DFT results

HSE06+SOC run on Ba2ZrTiS6 [No. 166] finished: undoped Seebeck coefficient with scattering by density of states (600 K) = -508 μV/K, undoped Seebeck coefficient with scattering by density of states (900 K) = -357 μV/K
r2SCAN+SOC run on Ag2Ga2SeS3 [No. 5] finished: undoped Seebeck coefficient with scattering by density of states (900 K) = -746 μV/K
r2SCAN+SOC run on SrPdSi [No. 198] (remark: The undoped crystal's own electrons and holes change the coefficient by 10 μV/K or more up to 10²¹ per cm³ at 300 K, up to 10²¹ at 600 K and up to 10²¹ at 900 K, and the second set's often at heavier doping and lower temperature too. Those values hang on the overlap, and on giving electrons and holes the same relaxation time. HSE06 gives these bands no gap) finished: undoped Seebeck coefficient with scattering by density of states (300 K) = 4 μV/K, undoped Seebeck coefficient with scattering by density of states (600 K) = 8 μV/K, undoped Seebeck coefficient with scattering by density of states (900 K) = 13 μV/K
r2SCAN+SOC run on Sr2Sb2O2Te3 [No. 12] (remark: The undoped crystal's own electrons and holes change the coefficient by 10 μV/K or more up to 10¹⁹ per cm³ at 600 K and up to 10¹⁹ at 900 K, and the second set's often at heavier doping and lower temperature too. Those values hang on the gap, and on giving electrons and holes the same relaxation time. r2SCAN usually makes a gap too narrow. HSE06 gives these bands a gap of 0.53 eV) finished: undoped Seebeck coefficient with scattering by density of states (300 K) = 506 μV/K, undoped Seebeck coefficient with scattering by density of states (600 K) = 252 μV/K, undoped Seebeck coefficient with scattering by density of states (900 K) = 172 μV/K